Calculated properties

DFT (r2SCAN) gives rhombohedral CaIn2SnO6 (space group R3) a shortest Sn–O distance of 2.07 angstrom, a shortest In–O distance of 2.11 angstrom and a shortest Ca–O distance of 2.26 angstrom.
r2SCAN+U predicts that monoclinic K3CaPu2O6 (space group C2/m) has a shortest Pu–O distance of 2.32 angstrom, a shortest Ca–O distance of 2.41 angstrom and a shortest K–O distance of 2.76 angstrom.
DFT (r2SCAN) predicts that orthorhombic RbCuHgF6 (space group Imma) has a shortest Cu–F distance of 1.88 angstrom, a shortest Hg–F distance of 2.20 angstrom and a shortest Rb–F distance of 2.94 angstrom.
DFT (r2SCAN) gives Mn2PtAu6 (space group C2/m) a dNN(Au–Au) of 2.78 angstrom, a shortest Mn–Pt distance of 2.78 angstrom and a shortest Mn–Au distance of 2.79 angstrom.
DFT (r2SCAN) predicts that monoclinic La8RuAg2 (space group C2/m) has a shortest La–Ru distance of 2.67 angstrom, a shortest La–Ag distance of 3.13 angstrom and a dNN(La–La) of 3.35 angstrom.
DFT (r2SCAN) gives trigonal La2NiPd3Ga2 (space group P3m1) a shortest Ni–Ga distance of 2.55 angstrom, a shortest Pd–Ga distance of 2.60 angstrom, a shortest La–Ni distance of 2.86 angstrom and a shortest La–Pd distance of 2.95 angstrom.
DFT (r2SCAN) gives KReO4 (space group I41/a) a shortest Re–O distance of 1.73 angstrom and a shortest K–O distance of 2.77 angstrom.
r2SCAN+rVV10 predicts that monoclinic La4Sb2AsS (space group P2/m) has a shortest La–As distance of 3.07 angstrom, a shortest La–S distance of 3.07 angstrom and a shortest La–Sb distance of 3.21 angstrom.
r2SCAN+rVV10 gives orthorhombic RbMgAuS2 (space group Cmme) a shortest Au–S distance of 2.32 angstrom, a shortest Mg–S distance of 2.48 angstrom and a shortest Rb–S distance of 3.36 angstrom.
r2SCAN+U+rVV10 predicts that trigonal TlAgMn2Br8 (space group P-3) has a shortest Mn–Br distance of 2.44 angstrom, a shortest Ag–Br distance of 2.67 angstrom and a shortest Tl–Br distance of 3.67 angstrom.
DFT (r2SCAN) predicts that Ba2V4Te3O18 (space group C2/c) has a shortest V–O distance of 1.64 angstrom, a shortest Te–O distance of 1.88 angstrom and a shortest Ba–O distance of 2.69 angstrom.
DFT (r2SCAN) gives orthorhombic BaPt2Ga2 (space group Fddd) a shortest Pt–Ga distance of 2.46 angstrom and a shortest Ba–Pt distance of 3.30 angstrom.
DFT (r2SCAN) gives orthorhombic Ni4Pt3 (space group Immm) a shortest Ni–Pt distance of 2.54 angstrom.
DFT (r2SCAN) predicts that tetragonal Sr2RhZn4Ga3 (space group P-4m2) has a shortest Rh–Zn distance of 2.54 angstrom, a shortest Zn–Ga distance of 2.54 angstrom and a shortest Sr–Zn distance of 3.29 angstrom.
DFT (r2SCAN) gives hexagonal Y3Rh2Au3 (space group P-62m) a shortest Rh–Au distance of 2.84 angstrom and a shortest Y–Rh distance of 2.86 angstrom.
r2SCAN+rVV10 gives CuSnSbTe3 (space group P21/m) a dNN(Cu–Cu) of 2.48 angstrom, a shortest Cu–Te distance of 2.58 angstrom, a shortest Sb–Te distance of 2.95 angstrom and a shortest Sn–Te distance of 3.02 angstrom.
DFT (r2SCAN) gives orthorhombic Mn3SiC (space group Cmcm) a shortest Mn–C distance of 1.96 angstrom and a shortest Mn–Si distance of 2.44 angstrom.
r2SCAN+U gives orthorhombic V2O3 (space group Pbca) a shortest V–O distance of 1.95 angstrom.
DFT (r2SCAN) gives NbMnFe (space group Imma) a dNN(Fe–Fe) of 2.43 angstrom, a dNN(Mn–Mn) of 2.45 angstrom and a shortest Nb–Mn distance of 2.86 angstrom.
DFT (r2SCAN) gives monoclinic Ce4TiO4Te4 (space group C2/m) a shortest Ti–O distance of 1.94 angstrom, a shortest Ce–O distance of 2.33 angstrom, a shortest Ti–Te distance of 2.89 angstrom and a shortest Ce–Te distance of 3.24 angstrom.
DFT (r2SCAN) gives La(OH)Se (space group P21/m) a shortest O–H distance of 0.97 angstrom, a shortest La–O distance of 2.49 angstrom and a shortest H–Se distance of 3.00 angstrom.
DFT (r2SCAN) predicts that trigonal Ba2Pt4InSn (space group P-3m1) has a shortest Pt–In distance of 2.71 angstrom, a shortest Pt–Sn distance of 2.72 angstrom and a shortest Ba–Pt distance of 3.25 angstrom.
DFT (r2SCAN) gives MgPd9In2 (space group P4/mmm) a shortest Mg–Pd distance of 2.78 angstrom, a dNN(Pd–Pd) of 2.78 angstrom and a shortest Pd–In distance of 2.81 angstrom.
DFT (r2SCAN) gives triclinic BaRh2(P2O7)2 (space group P-1) a shortest P–O distance of 1.50 angstrom, a shortest Rh–O distance of 2.00 angstrom and a shortest Ba–O distance of 2.72 angstrom.
DFT (r2SCAN) gives Ti5WRu6 (space group Immm) a shortest Ti–Ru distance of 2.65 angstrom and a shortest W–Ru distance of 2.66 angstrom.
r2SCAN+rVV10 gives monoclinic C2H12CuN8O8 (space group C2/c) a shortest N–H distance of 1.02 angstrom, a shortest O–N distance of 1.24 angstrom, a shortest C–N distance of 1.38 angstrom and a shortest Cu–N distance of 2.00 angstrom.
DFT (r2SCAN) gives orthorhombic Y2Co2Al (space group Cmmm) a dNN(Co–Co) of 2.22 angstrom, a shortest Co–Al distance of 2.75 angstrom and a shortest Y–Co distance of 2.91 angstrom.
r2SCAN+rVV10 predicts that tetragonal Rb2AgAuCl6 (space group I4/mmm) has a shortest Au–Cl distance of 2.34 angstrom, a shortest Ag–Cl distance of 2.41 angstrom and a shortest Rb–Cl distance of 3.57 angstrom.
DFT (r2SCAN) predicts that monoclinic La3Pd2Au4 (space group C2/m) has a shortest Pd–Au distance of 2.69 angstrom and a shortest La–Pd distance of 3.12 angstrom.
DFT (r2SCAN) gives orthorhombic Ti3CuGa2 (space group Cmmm) a shortest Ti–Ga distance of 2.73 angstrom, a shortest Cu–Ga distance of 2.75 angstrom and a shortest Ti–Cu distance of 2.77 angstrom.
DFT (r2SCAN) predicts that tetragonal RaPtCm2O5 (space group P4/mbm) has a shortest Pt–O distance of 2.02 angstrom, a Cm–O nearest-neighbor distance of 2.31 angstrom and a shortest Ra–O distance of 2.99 angstrom.
DFT (r2SCAN) gives orthorhombic Mg6Rh5 (space group Immm) a shortest Mg–Rh distance of 2.65 angstrom.